DFT results

r²SCAN+rVV10 predicts that ordered Zr$_{0.5}$Ti$_{0.5}$Te$_{2}$ (space group P2/m, No. 10) has a second-order elastic constant C$_{11}$ of 76.9 GPa, a second-order elastic constant C$_{12}$ of 18.1 GPa, a second-order elastic constant C$_{13}$ of 13.7 GPa, a second-order elastic constant C$_{22}$ of 79.8 GPa, a second-order elastic constant C$_{23}$ of 13.1 GPa and a second-order elastic constant C$_{33}$ of 34.7 GPa.
DFT-r2SCAN predicts that LaNiPtAl$_{5}$ (space group Imm2, No. 44) has a second-order elastic constant C$_{11}$ of 189 GPa, a second-order elastic constant C$_{12}$ of 77.4 GPa, a second-order elastic constant C$_{13}$ of 45.3 GPa, a second-order elastic constant C$_{22}$ of 192 GPa, a second-order elastic constant C$_{23}$ of 77.0 GPa and a second-order elastic constant C$_{33}$ of 169 GPa.
DFT-r2SCAN gives BiInO$_{4}$ (space group Cmmm, No. 65) a second-order elastic constant C$_{44}$ of 58.0 GPa, a second-order elastic constant C$_{55}$ of 77.0 GPa and a second-order elastic constant C$_{66}$ of 22.6 GPa.
DFT-r2SCAN gives Ni3S (space group C2/m) a second-order elastic constant C$_{11}$ of 244 GPa, a second-order elastic constant C$_{12}$ of 109 GPa, a second-order elastic constant C$_{13}$ of 129 GPa, a second-order elastic constant C$_{22}$ of 211 GPa, a second-order elastic constant C$_{23}$ of 119 GPa and a second-order elastic constant C$_{33}$ of 211 GPa.
DFT-r2SCAN gives Zr$_{3}$Mn$_{8}$Zn (space group P3m1, No. 156) a second-order elastic constant C$_{11}$ of 169 GPa, a second-order elastic constant C$_{12}$ of 31.2 GPa, a second-order elastic constant C$_{13}$ of 28.8 GPa, a second-order elastic constant C$_{33}$ of 181 GPa, a second-order elastic constant C$_{44}$ of 46.0 GPa and a second-order elastic constant C$_{14}$ of 2.5 GPa.
DFT-r2SCAN predicts that Li$_{6}$Zn$_{3}$(BO$_{3}$)$_{4}$ (space group P$\bar{1}$, No. 2) has a second-order elastic constant C$_{45}$ of 0.5 GPa, a second-order elastic constant C$_{46}$ of -2.9 GPa and a second-order elastic constant C$_{56}$ of -22.0 GPa.
DFT-r2SCAN gives Sr$_{2}$AgCuF$_{8}$ (space group P$\bar{1}$, No. 2) a second-order elastic constant C$_{44}$ of 33.4 GPa, a second-order elastic constant C$_{55}$ of 28.2 GPa, a second-order elastic constant C$_{66}$ of 28.7 GPa, a second-order elastic constant C$_{14}$ of -5.4 GPa, a second-order elastic constant C$_{15}$ of 0.0 GPa and a second-order elastic constant C$_{16}$ of -2.3 GPa.
DFT-r2SCAN gives ScMn$_{2}$Al$_{10}$ (space group Cmcm, No. 63) a second-order elastic constant C$_{44}$ of 61.9 GPa, a second-order elastic constant C$_{55}$ of 45.8 GPa and a second-order elastic constant C$_{66}$ of 42.5 GPa.
DFT-r2SCAN gives CaRh$_{2}$Sn$_{2}$ (space group I4/mmm, No. 139) a second-order elastic constant C$_{11}$ of 130 GPa, a second-order elastic constant C$_{12}$ of 76.1 GPa, a second-order elastic constant C$_{13}$ of 67.8 GPa, a second-order elastic constant C$_{33}$ of 142 GPa, a second-order elastic constant C$_{44}$ of 31.2 GPa and a second-order elastic constant C$_{66}$ of 52.5 GPa.
DFT-r2SCAN gives Rh$_{3}$PtGe$_{2}$ (space group Pmc2$_{1}$, No. 26) a second-order elastic constant C$_{11}$ of 315 GPa, a second-order elastic constant C$_{12}$ of 192 GPa, a second-order elastic constant C$_{13}$ of 178 GPa, a second-order elastic constant C$_{22}$ of 312 GPa, a second-order elastic constant C$_{23}$ of 187 GPa and a second-order elastic constant C$_{33}$ of 237 GPa.
DFT-r2SCAN predicts that K$_{6}$CuSi$_{2}$O$_{8}$ (space group P$\bar{1}$, No. 2) has a second-order elastic constant C$_{44}$ of 30.2 GPa, a second-order elastic constant C$_{55}$ of 19.4 GPa, a second-order elastic constant C$_{66}$ of 22.0 GPa, a second-order elastic constant C$_{14}$ of -1.6 GPa, a second-order elastic constant C$_{15}$ of -2.8 GPa and a second-order elastic constant C$_{16}$ of -2.1 GPa.
DFT-r2SCAN gives SrZr(PO$_{4}$)$_{2}$ (space group P$\bar{3}$m1, No. 164) a second-order elastic constant C$_{11}$ of 180 GPa, a second-order elastic constant C$_{12}$ of 86.6 GPa, a second-order elastic constant C$_{13}$ of 32.3 GPa, a second-order elastic constant C$_{33}$ of 97.6 GPa, a second-order elastic constant C$_{44}$ of 50.8 GPa and a second-order elastic constant C$_{14}$ of 21.2 GPa.
r²SCAN+rVV10 gives Ca$_{2}$PtAl (space group R3m, No. 160) a second-order elastic constant C$_{11}$ of 64.5 GPa, a second-order elastic constant C$_{12}$ of 50.4 GPa, a second-order elastic constant C$_{13}$ of 21.1 GPa, a second-order elastic constant C$_{33}$ of 26.0 GPa, a second-order elastic constant C$_{44}$ of 9.3 GPa and a second-order elastic constant C$_{14}$ of 4.5 GPa.
DFT-r2SCAN predicts that Zr$_{3}$Zn$_{2}$Ga (space group Cmmm, No. 65) has a second-order elastic constant C$_{11}$ of 173 GPa, a second-order elastic constant C$_{12}$ of 58.8 GPa, a second-order elastic constant C$_{13}$ of 101 GPa, a second-order elastic constant C$_{22}$ of 162 GPa, a second-order elastic constant C$_{23}$ of 108 GPa and a second-order elastic constant C$_{33}$ of 134 GPa.
DFT-r2SCAN gives Mg$_{2}$MnN$_{3}$ (space group Cmc2$_{1}$, No. 36) a second-order elastic constant C$_{11}$ of 250 GPa, a second-order elastic constant C$_{12}$ of 107 GPa, a second-order elastic constant C$_{13}$ of 114 GPa, a second-order elastic constant C$_{22}$ of 244 GPa, a second-order elastic constant C$_{23}$ of 130 GPa and a second-order elastic constant C$_{33}$ of 100 GPa.
DFT-r2SCAN predicts that Zn2As2O7 (space group C2/m) has a second-order elastic constant C$_{46}$ of -24.0 GPa.
DFT-r2SCAN predicts that BaH$_{2}$SiP$_{4}$O$_{14}$ (space group P$\bar{1}$, No. 2) has a second-order elastic constant C$_{45}$ of 0.9 GPa, a second-order elastic constant C$_{46}$ of -3.8 GPa and a second-order elastic constant C$_{56}$ of 1.7 GPa.
r²SCAN+rVV10 predicts that Sr$_{6}$SeS$_{5}$ (space group C2/m, No. 12) has a second-order elastic constant C$_{46}$ of 12.3 GPa.
DFT-r2SCAN predicts that BaLaBS$_{4}$ (space group P2$_{1}$/m, No. 11) has a second-order elastic constant C$_{11}$ of 75.1 GPa, a second-order elastic constant C$_{12}$ of 25.3 GPa, a second-order elastic constant C$_{13}$ of 33.7 GPa, a second-order elastic constant C$_{22}$ of 88.3 GPa, a second-order elastic constant C$_{23}$ of 30.9 GPa and a second-order elastic constant C$_{33}$ of 93.8 GPa.
r²SCAN+U+rVV10 predicts that C$_{4}$H$_{8}$CoO$_{7}$ (space group P$\bar{1}$, No. 2) has a second-order elastic constant C$_{45}$ of -7.3 GPa, a second-order elastic constant C$_{46}$ of 1.6 GPa and a second-order elastic constant C$_{56}$ of -0.9 GPa.
r²SCAN+rVV10 gives Nb$_{7}$Te$_{12}$ (space group C2/m, No. 12) a second-order elastic constant C$_{44}$ of 17.5 GPa, a second-order elastic constant C$_{55}$ of 17.6 GPa, a second-order elastic constant C$_{66}$ of 43.0 GPa, a second-order elastic constant C$_{15}$ of 0.2 GPa, a second-order elastic constant C$_{25}$ of -0.2 GPa and a second-order elastic constant C$_{35}$ of 0.5 GPa.
DFT-r2SCAN predicts that MgAu6Ga (space group P4/mmm) has a second-order elastic constant C$_{11}$ of 137 GPa, a second-order elastic constant C$_{12}$ of 128 GPa, a second-order elastic constant C$_{13}$ of 120 GPa, a second-order elastic constant C$_{33}$ of 135 GPa, a second-order elastic constant C$_{44}$ of 13.8 GPa and a second-order elastic constant C$_{66}$ of 23.2 GPa.
DFT-r2SCAN predicts that La$_{6}$NiSn$_{2}$ (space group P$\bar{6}$2m, No. 189) has a second-order elastic constant C$_{11}$ of 61.6 GPa, a second-order elastic constant C$_{12}$ of 26.5 GPa, a second-order elastic constant C$_{13}$ of 37.5 GPa, a second-order elastic constant C$_{33}$ of 72.2 GPa and a second-order elastic constant C$_{44}$ of 24.0 GPa.
DFT-r2SCAN gives Y$_{3}$CrPt$_{12}$ (space group P4/mmm, No. 123) a second-order elastic constant C$_{11}$ of 270 GPa, a second-order elastic constant C$_{12}$ of 159 GPa, a second-order elastic constant C$_{13}$ of 158 GPa, a second-order elastic constant C$_{33}$ of 272 GPa, a second-order elastic constant C$_{44}$ of 90.8 GPa and a second-order elastic constant C$_{66}$ of 91.6 GPa.
DFT-r2SCAN gives Y6Sn2ON (space group Fm-3m) a second-order elastic constant C$_{11}$ of 157 GPa, a second-order elastic constant C$_{12}$ of 60.1 GPa and a second-order elastic constant C$_{44}$ of 49.0 GPa.
r²SCAN+rVV10 predicts that K$_{4}$Re$_{2}$OCl$_{10}$ (space group I4/mmm, No. 139) has a second-order elastic constant C$_{11}$ of 37.1 GPa, a second-order elastic constant C$_{12}$ of 8.3 GPa, a second-order elastic constant C$_{13}$ of 13.7 GPa, a second-order elastic constant C$_{33}$ of 42.5 GPa, a second-order elastic constant C$_{44}$ of 13.3 GPa and a second-order elastic constant C$_{66}$ of 6.6 GPa.
DFT-r2SCAN gives Ti5In3 (space group Cmmm) a second-order elastic constant C$_{44}$ of 84.3 GPa, a second-order elastic constant C$_{55}$ of 83.4 GPa and a second-order elastic constant C$_{66}$ of 62.3 GPa.
r²SCAN+rVV10 predicts that C10H8N14Zn (space group P-1) has a second-order elastic constant C$_{11}$ of 31.8 GPa, a second-order elastic constant C$_{12}$ of 10.9 GPa, a second-order elastic constant C$_{13}$ of 10.0 GPa, a second-order elastic constant C$_{22}$ of 26.9 GPa, a second-order elastic constant C$_{23}$ of 13.0 GPa and a second-order elastic constant C$_{33}$ of 25.7 GPa.
DFT-r2SCAN gives K4Mo2O6S2·3H2O (space group C2/c) a second-order elastic constant C$_{11}$ of 40.7 GPa, a second-order elastic constant C$_{12}$ of 15.8 GPa, a second-order elastic constant C$_{13}$ of 16.3 GPa, a second-order elastic constant C$_{22}$ of 39.6 GPa, a second-order elastic constant C$_{23}$ of 19.1 GPa and a second-order elastic constant C$_{33}$ of 29.6 GPa.
DFT-r2SCAN predicts that Sc$_{4}$CTe$_{2}$S (space group P2/m, No. 10) has a second-order elastic constant C$_{46}$ of 9.2 GPa.
r²SCAN+rVV10 gives P$_{2}$H (space group C2/m, No. 12) a second-order elastic constant C$_{44}$ of 11.3 GPa, a second-order elastic constant C$_{55}$ of 9.7 GPa, a second-order elastic constant C$_{66}$ of 10.3 GPa, a second-order elastic constant C$_{15}$ of 1.9 GPa, a second-order elastic constant C$_{25}$ of 3.9 GPa and a second-order elastic constant C$_{35}$ of -1.1 GPa.
DFT-r2SCAN predicts that NiPdSn (space group P21/m) has a second-order elastic constant C$_{11}$ of 192 GPa, a second-order elastic constant C$_{12}$ of 142 GPa, a second-order elastic constant C$_{13}$ of 113 GPa, a second-order elastic constant C$_{22}$ of 177 GPa, a second-order elastic constant C$_{23}$ of 121 GPa and a second-order elastic constant C$_{33}$ of 181 GPa.